Calculated properties

With r2SCAN meta-GGA, we obtain for LiAlW2N4 [P-3m1] a conventional cell volume (8 atoms) of 74.08 Å³.
Calculations on Zr2BC [Amm2] with N12 yield a cell volume V of 98.76 Å³, a number of formula units Z of 2 and a volume per atom of 12.35 Å³.
Calculations on CrRu3Al2 [Cmmm] with SOGGA11 (remark: doubtful) yield a unit-cell volume of 159.5 Å³, a number of formula units Z of 2 and a volume per atom of 13.29 Å³.
Calculations on NbAg2 [P6/mmm, No. 191] with r2SCAN meta-GGA yield a cell volume (3 atoms) of 51.32 Å³.
With SevenNet-l3i5 (machine-learned potential), we obtain for TaTiO4 [Cmmm, No. 65] a unit cell volume of 137.6 Å³, a number of atoms in the cell of 12 and a volume per atom of 11.47 Å³.
With vdW-DF2, we obtain for potassium hydroxide (KOH) [P2_1/c, No. 14] a conventional cell volume of 178.6 Å³ and a number of formula units Z of 4.
With RPBE, we obtain for dicalcium nitride (Ca2N) [R-3m, No. 166] a cell volume V (hexagonal axes, 9 atoms) of 225.2 Å³.
Calculations on thallium tungstate (Tl2WO4) [P-3m1, No. 164] with r2SCAN meta-GGA yield a cell volume of 280.0 Å³ and a number of formula units Z of 2.
Calculations on Ba3IrC [Pmmm, No. 47] with r2SCAN meta-GGA yield a unit cell volume of 196.3 Å³ and a number of atoms in the cell of 5.
Calculations on Fe7Ni [P-6m2, No. 187] with MACE-MPA-0 (machine-learned potential) yield a cell volume (8 atoms) of 88.63 Å³.
Calculations on Sc10C3Sb4 [I4/mmm, No. 139] with r2SCAN meta-GGA yield a cell volume V of 661.0 Å³ and a number of formula units Z of 2.
Calculations on WMo6Re2C9 [P321] with r2SCAN meta-GGA yield a volume of the unit cell (18 atoms) of 184.3 Å³.
Calculations on TaNiCo4 [F-43m, No. 216] with HSE06 hybrid DFT (remark: doubtful: the run may have ended in a false, metastable or unconverged electronic or spin state) yield a cell volume of 294.6 Å³ and a number of atoms in the cell of 24.
With r2SCAN+rVV10, we obtain for Sn5SbSe4 [I4/m, No. 87] a volume of the unit cell of 542.6 Å³, a number of formula units Z of 2 and a volume per atom of 27.13 Å³.
With vdW-DF2, we obtain for Sn3C6Si [R3m, No. 160] a cell volume V (hexagonal axes) of 430.8 Å³ and a number of formula units Z of 3.
With rMS-RPBEl, we obtain for CoAl3 [Cmcm, No. 63] a cell volume V (16 atoms) of 220.1 Å³ and a volume per atom of 13.75 Å³.
With GGA-PBEsol, we obtain for foordite (tin niobate) a conventional cell volume (36 atoms) of 463.0 Å³ and a volume per atom of 12.86 Å³.
With r2SCAN+rVV10, we obtain for PbGe8C7 [P3m1, No. 156] (remark: doubtful: the cells may differ in a second way, such as a distortion that only some of them made, so their differences needn't come from the stated change) a conventional cell volume of 231.0 Å³, a number of formula units Z of 1 and a volume per atom of 14.43 Å³.
With PET-MAD-S 1.6+D3(BJ) (machine-learned potential), we obtain for MgBi2Te4 [R-3m, No. 166] a unit-cell volume (hexagonal axes, Z = 3) of 677.0 Å³.
With PET-OMat-S (machine-learned potential), we obtain for Zr2VFe3 [R-3m] a unit cell volume (hexagonal axes) of 264.1 Å³ and a number of atoms in the cell of 18.
With HSE06+D3, we obtain for CuC6F5 [Cmcm, No. 63] a volume of the conventional unit cell (Z = 4) of 608.9 Å³.
Calculations on Ca2AuSi3 [Fmmm, No. 69] with r2SCAN meta-GGA yield a cell volume V (Z = 8) of 1019 Å³.
With HSE06 hybrid DFT, we obtain for CuAuI4 [P4_2/m, No. 84] a unit cell volume (Z = 2) of 485.2 Å³.
With r2SCAN+rVV10, we obtain for Ag2CdGeSe4 [I-4, No. 82] a conventional cell volume (16 atoms) of 416.3 Å³ and a volume per atom of 26.02 Å³.
With r2SCAN meta-GGA, we obtain for CaAg2SnS4 [I-42m, No. 121] a unit cell volume of 410.1 Å³ and a number of atoms in the cell of 16.
With DFT-LDA, we obtain for Pb2ZnSSe2 [P-3m1, No. 164] a cell volume of 138.4 Å³, a number of formula units Z of 1 and a volume per atom of 23.07 Å³.
With r2SCAN meta-GGA, we obtain for Ni2MnSi [Fm-3m] a cell volume (16 atoms) of 181.6 Å³.
Calculations on SrPbV2O6 [I4mm, No. 107] with r2SCAN+U yield a unit cell volume (20 atoms) of 257.2 Å³ and a volume per atom of 12.86 Å³.
Calculations on Ti3Pd3Ge2Si [Imm2, No. 44] with GGA-PBEsol yield a cell volume V (18 atoms) of 301.5 Å³ and a volume per atom of 16.75 Å³.
Calculations on Ta5Cu [Cmmm] with r2SCAN+D3(BJ)-ATM yield a unit cell volume (Z = 2) of 203.6 Å³.
Calculations on stannite-type copper zinc silicon sulfide with HSE06 hybrid DFT yield a volume of the unit cell of 292.5 Å³ and a number of atoms in the cell of 16.
With GGA-PBEsol, we obtain for In3GaBP5 [R3m, No. 160] a volume of the unit cell (hexagonal axes) of 645.2 Å³ and a number of atoms in the cell of 30.